Calculations on the H_i defect in calcium scandate (CaSc2O4) in Fd-3m, cubic with DD-RSH-CAM yield a (1+/1-) defect level above the top of the valence band of 5.23 eV and a (1+/1-) defect level below the bottom of the conduction band of 2.16 eV.